DFT results

crystal & symmetry & case & method & result & expt. \\
\hline
Ag$_2$ZnSnTe$_3$S & Cm & T/K = 300 & r2SCAN+rVV10 & κ$_L$ ∥ a (within one 100 nm grain) 0.90 W/(m·K); intragranular κ$_{lat}$ along the b axis (grain size 100 nm) 0.76 W/(m·K); κ$_L$ along c in a single 100 nm grain 0.63 W/(m·K) & - \\
intermetallic NiAu$_3$ & P4/mmm & -4.5% isotropic strain within the (001) plane & DFT-HSE06 & softest optical mode frequency at q = 0 (negative if unstable) 60.32 cm^-1 & - \\
GaAs/In$_{0.3125}$Al$_{0.25}$Ga$_{0.4375}$P heterostructure, (001) orientation, at the in-plane lattice constant of GaAs & - & - & HSE06+SOC & conduction band offset (In$_{0.3125}$Al$_{0.25}$Ga$_{0.4375}$P relative to GaAs) 0.205 eV; valence band offset (GaAs relative to In$_{0.3125}$Al$_{0.25}$Ga$_{0.4375}$P) 0.535 eV; calculated energy gap of GaAs 1.304 eV; calculated energy gap of In$_{0.3125}$Al$_{0.25}$Ga$_{0.4375}$P 2.044 eV & - \\
TcTe$_7$S$_4$O$_{27}$F & P1 & - & r2SCAN+rVV10 & mass per unit volume 4.52 g/cm^3; energy relative to competing phases 40 meV per atom; E$_{coh}$ 4.15 eV per atom & - \\
Ba2TiO4 & I4/mmm & - & DFT-r2SCAN & shear modulus of elasticity 57.8 GPa; E 148 GPa; Poisson's ratio σ 0.28; mass per unit volume 5.99 g/cm^3; bulk modulus 113 GPa; universal elastic anisotropy (A$_U$) 0.46 & Ba2TiO4 (P21/c): density 5.3 g/cm³ (pycnometric) \\
tin(II) oxide & Pmn2$_1$ & T/K = 600 & r2SCAN+rVV10 & κ$_{lat}$ 6.0 W/(m·K); isotopically pure κ$_{ph}$ 6.1 W/(m·K); κ$_{ph}$ with boundary scattering for 100 nm grains 3.7 W/(m·K); lattice contribution to the thermal diffusivity 2.9 mm²/s; constant-volume heat capacity 2.08 MJ/(m³ K); heat-capacity-weighted anharmonic linewidth (% of frequency) 3.6 & - \\
Sr2MgTeO6 & C2/m & - & r2SCAN, averaged at 300 K, over all directions & average effective mass of holes 1.86 m_e & - \\
FeTi$_5$(PO$_4$)$_6$ & P1 & - & r2SCAN+U & ratio of bulk modulus to shear modulus 3.73; longitudinal acoustic velocity 7.41 km s⁻¹; v$_t$ 3.29 km s⁻¹; average acoustic velocity 3.71 km s⁻¹; Debye temperature T$_D$ 479 K; κ$_{ph}$,min 1.5 W/(m·K) & - \\